| Formula | Space group | Case | Functional | Remark | Result |
|---|---|---|---|---|---|
| Na2Ba2UO2S4 | P-1, No. 2 | Mg incorporated on the Na sublattice | r2SCAN with HSE06 band edges | further charges may be stable | PL FWHM (300 K, hole capture, initial charge 0) 0.42 eV |
| Cd3BeS4 | P-43m, No. 215 | Cd vacancy defect | r2SCAN with HSE06 band edges | further charges may be stable | full width at half maximum of the emission band at 300 K for electron capture at charge -1 0.40 eV |